We ran r2SCAN+D3(BJ) on Mg3Y2Au4 (P-3m1) and found that its cell volume (Z = 1) is 185.1 Å³.